Calculated properties

| Crystal | Space group | Theory | Result |
|---|---|---|---|
| SnCaSe3 | Pnma | r2SCAN+D3(BJ) | unit cell volume 508.8 Å³; number of atoms in the cell 20 |
| cesium nitrite | C2 | SevenNet-0+D3(BJ) (machine-learned potential) | unit cell volume 195.6 Å³; number of atoms in the cell 8 |
| B2 RuZr | - | PBE | unit cell volume 34.93 Å³; number of formula units Z 1 |
| CdSe | R-3m | r2SCAN+D3(BJ) | unit cell volume (hexagonal axes) 326.7 Å³; number of atoms in the cell 12 |